ZrHfO$_{4}$ (Pc), Sc$_\text{Hf}$-Ti$_\text{Hf}$ pair, ordered alloy phase; HSE06 (remark: the host may rearrange around Sc_Hf–Ti_Hf(+1)); binding energy (positive if they attract) (Sc_Hf(0) + Ti_Hf(+1) → Sc_Hf–Ti_Hf(+1)) 0.09 eV
monoclinic ZrO2 (P21/c), Ca on Zr's site next to Ca on Zr's site; r²SCAN (remark: the host may rearrange around Ca_Zr–Ca_Zr(-1); the host may rearrange around Ca_Zr(0)); binding energy (positive if they attract) (Ca_Zr(-1) + Ca_Zr(0) → Ca_Zr–Ca_Zr(-1)) 1.04 eV
C (Fd-3m), P on C's site next to S on C's site; HSE06; binding energy (positive if they attract) (P_C(+1) + S_C(+1) → P_C–S_C(+2)) -1.84 eV; binding energy (positive if they attract) (P_C(+1) + S_C(0) → P_C–S_C(+1)) -0.26 eV; binding energy (positive if they attract) (P_C(0) + S_C(-1) → P_C–S_C(-1)) 2.07 eV; binding energy (positive if they attract) (P_C(0) + S_C(-1) + e⁻ → P_C–S_C(-2)) 2.19 eV
monoclinic HfO$_{2}$ (P2$_{1}$/c), S$_\text{O}$-V$_\text{O}$ pair; r²SCAN (remark: S_O–v_O(+6) is lower with its parts further apart; S_O–v_O(+6) has rearranged away from the named sites; S_O–v_O(+6) may not be converged; the host may rearrange around S_O–v_O(+6); a level of S_O–v_O may be missing); binding energy (positive if they attract) (S_O(+4) + v_O(+2) → S_O–v_O(+6)) -0.97 eV
alpha-quartz SiO$_{2}$ (P3$_{2}$21), Mg$_\text{Si}$-Mg$_\text{Si}$ pair; PBE0 (remark: Mg_Si–Mg_Si(-4) may not be converged; Mg_Si–Mg_Si can rearrange into a lower defect); binding energy (positive if they attract) (Mg_Si(-2) + Mg_Si(-2) → Mg_Si–Mg_Si(-4)) -2.75 eV
zinc-blende GaAs, Be$_\text{Ga}$-In$_\text{Ga}$ pair; HSE06; binding energy (positive if they attract) (Fermi level at the valence band's top) 0.03 eV; binding energy (positive if they attract) (Fermi level at mid-gap) 0.03 eV; binding energy (positive if they attract) (Fermi level at the conduction band's bottom) 0.03 eV; binding energy (positive if they attract) (between neutral defects) 0.03 eV
alpha-Al$_{2}$O$_{3}$, N$_\text{O}$-Cu$_\text{i}$ pair; r²SCAN; binding energy (positive if they attract) (N_O(+1) + Cu_i(+2) → N_O–Cu_i(+3)) 0.68 eV; binding energy (positive if they attract) (N_O(0) + Cu_i(+2) → N_O–Cu_i(+2)) 1.11 eV; binding energy (positive if they attract) (N_O(0) + Cu_i(+1) → N_O–Cu_i(+1)) 2.01 eV; binding energy (positive if they attract) (N_O(-1) + Cu_i(+1) → N_O–Cu_i(0)) 1.10 eV
diamond cubic Si, Al$_\text{Si}$-C$_\text{Si}$ pair; HSE06; binding energy (positive if they attract) (Fermi level at the valence band's top) 0.71 eV; binding energy (positive if they attract) (Fermi level at mid-gap) 0.71 eV; binding energy (positive if they attract) (Fermi level at the conduction band's bottom) 0.71 eV; binding energy (positive if they attract) (between neutral defects) 0.71 eV
4H-SiC (P63mc), F on C's site next to N on C's site; HSE06 (remark: F_C–N_C(+4) may not be converged); binding energy (positive if they attract) (F_C(+3) + N_C(+1) → F_C–N_C(+4)) -1.18 eV
β-Si$_{3}$N$_{4}$, Si$_\text{N}$-Si$_\text{N}$ pair; PBE0; binding energy (positive if they attract) (Si_N(+1) + Si_N(+1) → Si_N–Si_N(+2)) -0.24 eV; binding energy (positive if they attract) (Si_N(-1) + Si_N(+1) → Si_N–Si_N(0)) 3.84 eV; binding energy (positive if they attract) (Si_N(-1) + Si_N(-1) → Si_N–Si_N(-2)) 0.35 eV
hexagonal La$_{2}$O$_{3}$ (P$\bar{3}$m1), Hf$_\text{La}$-N$_\text{O}$ pair; PBE0; binding energy (positive if they attract) (Hf_La(+1) + N_O(-1) → Hf_La–N_O(0)) 0.43 eV
wurtzite GaN, Al$_\text{Ga}$-Zn$_\text{Ga}$ pair; r²SCAN; binding energy (positive if they attract) (Al_Ga(0) + Zn_Ga(0) → Al_Ga–Zn_Ga(0)) 0.00 eV; binding energy (positive if they attract) (Al_Ga(0) + Zn_Ga(-1) → Al_Ga–Zn_Ga(-1)) 0.03 eV
Cu$_{2}$O (Pn$\bar{3}$m), N$_\text{O}$-H$_\text{i}$ pair; r²SCAN; binding energy (positive if they attract) (N_O(-1) + H_i(+1) → N_O–H_i(0)) 1.22 eV
wurtzite BeO (P63mc), interstitial H next to interstitial H; r²SCAN; binding energy (positive if they attract) (H_i(+1) + H_i(+1) → H_i–H_i(+2)) -0.52 eV; binding energy (positive if they attract) (H_i(-1) + H_i(+1) → H_i–H_i(0)) 2.62 eV; binding energy (positive if they attract) (H_i(-1) + H_i(-1) → H_i–H_i(-2)) -0.31 eV
Ge-I, S$_\text{Ge}$-S$_\text{Ge}$ pair; HSE06; binding energy (positive if they attract) (S_Ge(+1) + S_Ge(+1) → S_Ge–S_Ge(+2)) 2.10 eV
rhombohedral AlLaO$_{3}$ (R$\bar{3}$c), Hf$_\text{Al}$-Hf$_\text{Al}$ pair; HSE06; binding energy (positive if they attract) (Hf_Al(+1) + Hf_Al(+1) → Hf_Al–Hf_Al(+2)) -0.24 eV
β-Ga$_{2}$O$_{3}$ (C2/m), Al$_\text{Ga}$-V$_\text{Ga}$ pair; r²SCAN (remark: Al_Ga–v_Ga can rearrange into a lower defect; v_Ga can rearrange into a lower defect); binding energy (positive if they attract) (Al_Ga(0) + v_Ga(0) → Al_Ga–v_Ga(0)) 0.12 eV; binding energy (positive if they attract) (Al_Ga(0) + v_Ga(-1) → Al_Ga–v_Ga(-1)) 0.03 eV; binding energy (positive if they attract) (Al_Ga(0) + v_Ga(-3) → Al_Ga–v_Ga(-3)) 0.05 eV
C-type Sc$_{2}$O$_{3}$, Zr$_\text{Sc}$-V$_\text{O}$ pair; HSE06; binding energy (positive if they attract) (Zr_Sc(+1) + v_O(+2) → Zr_Sc–v_O(+3)) -0.86 eV; binding energy (positive if they attract) (Zr_Sc(+1) + v_O(+1) → Zr_Sc–v_O(+2)) -0.43 eV; binding energy (positive if they attract) (Zr_Sc(+1) + v_O(0) → Zr_Sc–v_O(+1)) 0.11 eV; binding energy (positive if they attract) (Zr_Sc(0) + v_O(0) → Zr_Sc–v_O(0)) 0.47 eV; binding energy (positive if they attract) (Zr_Sc(-1) + v_O(0) → Zr_Sc–v_O(-1)) 0.38 eV; binding energy (positive if they attract) (Zr_Sc(-1) + v_O(-1) → Zr_Sc–v_O(-2)) 0.25 eV
w-AlN, Hf$_\text{Al}$-V$_\text{N}$ pair; r²SCAN; binding energy (positive if they attract) (Hf_Al(+1) + v_N(+2) → Hf_Al–v_N(+3)) -0.78 eV; binding energy (positive if they attract) (Hf_Al(+1) + v_N(+1) → Hf_Al–v_N(+2)) -0.32 eV; binding energy (positive if they attract) (Hf_Al(+1) + v_N(0) → Hf_Al–v_N(+1)) 1.05 eV; binding energy (positive if they attract) (Hf_Al(+1) + v_N(-1) → Hf_Al–v_N(0)) 2.58 eV; binding energy (positive if they attract) (Hf_Al(0) + v_N(-1) → Hf_Al–v_N(-1)) 3.16 eV; binding energy (positive if they attract) (Hf_Al(0) + v_N(-2) → Hf_Al–v_N(-2)) 3.45 eV
bixbyite In2O3 (Ia-3), W on In's site next to Zr on In's site; PBE0; binding energy (positive if they attract) (W_In(+3) + Zr_In(+1) → W_In–Zr_In(+4)) -0.90 eV
CaF$_{2}$ (Fm$\bar{3}$m), V$_\text{Ca}$-F$_\text{i}$ pair; PBE0 (remark: the host may rearrange around v_Ca(0)); binding energy (positive if they attract) (v_Ca(0) + F_i(0) → v_Ca–F_i(0)) 1.05 eV